## RbAuPaTe<sub>3</sub> (No. 63)
hybrid DFT (HSE06) results
theoretical minimum direct band gap: 1.70 eV

## Sr<sub>4</sub>Bi<sub>2</sub>O<sub>9</sub> (No. 14)
DFT (r2SCAN) results
volume per atom: 15.4 Å^3/atom

## PbCuCoF<sub>6</sub> (No. 15)
r2SCAN+U results
hole eff. mass (6° from a): 14 m0

## CuSbS<sub>3</sub> (No. 148)
r2SCAN+rVV10 results
Sb quadrupolar coupling constant C<sub>Q</sub> (absolute value): 8.97 MHz
highest NQR transition frequency for Sb: 2.69 MHz
principal component of the electric field gradient at the sulfur site: -11.5 ×10²¹ V/m²
η<sub>Q</sub>(S): 0.36
S quadrupolar coupling constant C<sub>Q</sub> (absolute value): 19.3 MHz
highest NQR transition frequency for S: 9.88 MHz

## KGaO<sub>2</sub> (No. 61)
DFT (r2SCAN) results
mean Bader basin volume V<sub>Bader</sub> of K: 18.5 Å3
mean Bader basin volume V<sub>Bader</sub> of Ga: 8.9 Å3
mean Bader basin volume V<sub>Bader</sub> of O: 16.4 Å3

## MnCuAs (No. 62)
DFT (r2SCAN) results
elastic constant C<sub>44</sub>: 27.1 GPa
elastic constant C<sub>55</sub>: 45.6 GPa
elastic constant C<sub>66</sub>: 23.8 GPa

## SrCaTi<sub>2</sub>O<sub>6</sub> (No. 63)
r2SCAN+rVV10 results
compression modulus: 192 GPa

## Ti<sub>3</sub>Fe<sub>2</sub>Ga<sub>3</sub> (No. 189), (0001) face, Fe<sub>2</sub>Ga<sub>3</sub> termination above 3 Ti and, on the other side, 3 Ti termination above Fe<sub>2</sub>Ga<sub>3</sub>
DFT (r2SCAN) results
average surface energy: 1.68 J/m2
mean direction-averaged surface stress (tensile positive): 1.6 N/m